Within DFT (r2SCAN), MgPbAgF7 (Pnma) is found to have a net magnetic moment of 0.00 μB per formula unit.
spinel Cr2MnS4 was studied in DFT (PBE), where its net magnetic moment equals 1.00 μB per formula unit.